Computed values

At the r2SCAN + spin-orbit coupling level, RbKCl2F2 (I4mm) shows a r²SCAN energy gap with spin-orbit interaction of 3.26 eV.
According to r2SCAN + spin-orbit coupling, Li₂PbThS₄ (P2/m) has a r²SCAN energy gap with spin-orbit interaction of 1.83 eV.
At the r2SCAN + spin-orbit coupling level, InPSe₂S₂ (P1) shows a r²SCAN energy gap with spin-orbit interaction of 2.25 eV.
At the r2SCAN + spin-orbit coupling level, PtSn₃S₈ (R3̄m) shows a r²SCAN energy gap with spin-orbit interaction of 1.22 eV.
At the r2SCAN + spin-orbit coupling level, C₈H₇ClO₂ (P2₁/c) shows a r²SCAN energy gap with spin-orbit interaction of 4.47 eV.
At the r2SCAN + spin-orbit coupling level, KTlBr₄ (Pnna) shows a r²SCAN energy gap with spin-orbit interaction of 1.98 eV.
At the r2SCAN + spin-orbit coupling level, NaTl5Br6 (C2/m) shows a r²SCAN energy gap with spin-orbit interaction of 2.45 eV.
According to r2SCAN + spin-orbit coupling, PbInSe₂Br (P2₁/m) has a r²SCAN energy gap with spin-orbit interaction of 1.34 eV.
At the r2SCAN + spin-orbit coupling level, CsNaMgO₂ (C2/c) shows a r²SCAN energy gap with spin-orbit interaction of 3.91 eV.
According to r2SCAN + spin-orbit coupling, Ra(OH)Cl (Pnma) has a r²SCAN energy gap with spin-orbit interaction of 5.27 eV.
According to r2SCAN + spin-orbit coupling, Ca₂NbWN₅ (Cmc2₁) has a r²SCAN energy gap with spin-orbit interaction of 2.07 eV.
According to r2SCAN + spin-orbit coupling, K2PS5 (P-1) has a r²SCAN energy gap with spin-orbit interaction of 2.33 eV.